monoclinic Br1 I3 Pa1 (space group C2/m) by r²SCAN+rVV10 → volume 43 Å^3/atom
monoclinic Ba2BiTaO6 by a symmetry test for polarity (on r²SCAN's structure) → intrinsic coercive electric field Ec 0 MV/cm
melt-quenched amorphous B50C50 (2.099 g/cm3) by r²SCAN+rVV10 (remark: a learned potential made the glass) → harmonic heat capacity at 500 K 1.51 J g⁻¹ K⁻¹, harmonic heat capacity at 600 K 1.67 J g⁻¹ K⁻¹
monoclinic Ca1 Cu1 Mn1 Se3 (space group P21/m) by r²SCAN → D(EF) 0.50 per eV per atom
tetragonal Cs2 I4 Po1 (space group I4/mmm) by r²SCAN+rVV10 → formation enthalpy -1.1 eV atom⁻¹
triclinic Hf7 O16 Zr1 (space group P-1), electrons as charge carriers by r²SCAN + SOC → S (900 K, doping 1e+18 cm⁻³) -717 μV K⁻¹, S (900 K, doping 1e+19 cm⁻³) -519 μV K⁻¹, S (900 K, doping 1e+20 cm⁻³) -321 μV K⁻¹, S (900 K, doping 1e+21 cm⁻³) -130 μV K⁻¹
melt-quenched amorphous Si47Se53 by r²SCAN+rVV10 (remark: a learned potential made the glass) → volumetric mass density 3.255 g/cm3, modulus of elasticity in tension 29.645 GPa, mean coordination 2.950, average bond length d_avg 2.317 Å, formation energy per atom -0.260 eV atom⁻¹
Ta5SbSe3 (space group Cm) by r²SCAN+rVV10 → calculated E_gap 0.0 eV
triclinic Na2 Ni1 O8 Se2 (space group P-1) by r²SCAN+U shifted to the HSE06 gap → index of refraction at 589 nm for light polarized 31° from the c-axis 1.65, RI at 589 nm (vibration direction 47° from a) 1.71, RI at 589 nm (vibration direction 40° from b) 1.76
tetragonal Er1 O8 Pa1 V2 (space group I-4) by r²SCAN shifted to the HSE06 gap → n⊥c (λ = 589 nm) 2.66, RI at 589 nm (along c) 2.78
Mg2Cd3Se5 (space group I-4m2), Li on Mg's site by DD-RSH-CAM (remark: further charges may be stable) → ε(1+/1−) − Ev 0.75 eV, Ec − ε(1+/1−) 2.17 eV
monoclinic Cs4 F10 Ti1 (space group C2) by r²SCAN → net spin moment 0.0 μB/atom
tetragonal Ru15 Sb16 Sr8 (space group P-4m2) by SCAN → formation enthalpy -0.5 eV atom⁻¹
Al4Mo6O15 (space group R-3c) by r²SCAN+U → ρ_calc 5.84 g/cm3, E_compound − E_competing phases 26 meV atom⁻¹
LaMgNi2Zn2 (space group P-3m1) by r²SCAN → elastic stiffness C11 148 GPa, elastic stiffness C12 75.3 GPa, elastic stiffness C13 50.6 GPa, elastic stiffness C33 124 GPa, elastic stiffness C44 30.9 GPa, elastic stiffness C14 7.3 GPa
anti-CdCl2-type Cs2O (space group R-3m), interstitial Li, in the growth that favours it most by r²SCAN+rVV10 with HSE06 band edges → formation energy with the Fermi level at midgap 0.14 eV
tetragonal Cr1 Ga1 Nb1 O6 (space group P42nm), (100) face, terminated by 3 O over GaCrNb by r²SCAN → vacuum work function 6.8 eV
CsPt2S3 (space group R-3m) by HSE06 → calculated E_gap 2.2 eV
rhombohedral Al1 In1 Sb2 (space group R3m), Sb on the Al site by r²SCAN+rVV10 with HSE06 band edges → emission FWHM at 300 K for electron capture in charge state +1 0.20 eV
LuCo3Be2 (space group P6/mmm) by r²SCAN → volume 12 Å^3/atom
tetragonal Pd1 Y2 Zn1 (space group P4/mmm) by r²SCAN → D(EF) 0.55 per eV per atom
orthorhombic Pd7 Se4 (space group P21212) by r²SCAN → formation enthalpy -0.3 eV atom⁻¹
CrRh2Cu (space group P4/mmm) by r²SCAN → number of 3d electrons per chromium atom in filled states 4.9, occupied Cr 3d band centre relative to EF -2.12 eV, number of 4d electrons per rhodium atom in filled states 8.3, occupied Rh 4d band centre relative to EF -2.65 eV, number of 3d electrons per copper atom in filled states 9.7, occupied Cu 3d band centre relative to EF -2.66 eV
tetragonal Al1 Os2 Ti1 (space group P4/mmm) by r²SCAN → ρ_calc 13.43 g/cm3, E_compound − E_competing phases 9 meV atom⁻¹, energy of cohesion 6.78 eV atom⁻¹, electronic DOS g(EF) 0.57 per eV per atom